Pb4CdS3Se2 (I4mm) by SevenNet-0 (machine-learned potential) → unit cell volume 545.8 Å³, number of formula units Z 2, volume per atom 27.29 Å³